Computed values

CdSm2Ge2 (P4/mbm, #127) was studied in PBEsol, at 300 K with vibrations, where its volume at 300 K with vibrations by PBEsol equals 22.92 Å³ per atom.
SnAgCa (Pnma, #62) was studied in PBEsol, at 300 K with vibrations, where its volume at 300 K with vibrations by PBEsol equals 24.16 Å³ per atom.
Within PBEsol, at 300 K with vibrations, ThTcPO (P4/nmm) is found to have a volume at 300 K with vibrations by PBEsol of 16.17 Å³ per atom.
CuLi5S3 (P3m1, #156) was studied in PBEsol, at 300 K with vibrations, where its volume at 300 K with vibrations by PBEsol equals 14.97 Å³ per atom.
Within PBEsol, at 300 K with vibrations, ZrMgHo2As4 (P4/mmm, #123) is found to have a volume at 300 K with vibrations by PBEsol of 21.95 Å³ per atom.